DFT (r2SCAN) predicts that GeP4 [P21/c, #14] has a perceptual lightness L* of 76, an a* (CIELAB colour) of 0.00, a CIELAB yellow-blue coordinate b* of 3 and a chroma C* of 3.